DFT results

[r2SCAN meta-GGA] intermetallic CoNiCuGa3 [P2/m]: volume of the conventional unit cell = 84.90 Å³, number of formula units Z = 1, volume per atom = 14.15 Å³
[r2SCAN meta-GGA] Na3GaTeO6 [C2]: volume of the conventional unit cell (Z = 2) = 255.6 Å³, volume per atom = 11.62 Å³
[r2SCAN+rVV10] Ag2CuNbTe4 (silver copper niobium telluride) [P-42m]: volume of the conventional unit cell = 236.7 Å³, number of formula units Z = 1
[DFT (PBE)] MgCdTe2 (magnesium cadmium telluride) [R3m]: volume of the conventional unit cell (hexagonal axes) = 421.2 Å³, number of atoms in the cell = 12, volume per atom = 35.10 Å³
[DFT (PBEsol)] Ga3AlN2Sb2 [Pmm2]: volume of the conventional unit cell = 147.0 Å³, number of formula units Z = 1, volume per atom = 18.38 Å³
[PBE+D3] Sb2O3 [Fd-3m]: volume of the conventional unit cell (Z = 16) = 1372 Å³
[DFT (PBEsol)] BaSr2NiO4 (barium strontium nickel oxide) [C2/c]: volume of the conventional unit cell = 512.5 Å³, number of formula units Z = 4
[r2SCAN meta-GGA] Sc6C2N [C2/m]: volume of the conventional unit cell = 308.1 Å³, number of formula units Z = 2